DFT results

Within linear response in PBEsol, MgNi2Sn (Fm-3m) is found to have a λ_e-ph of 0.31.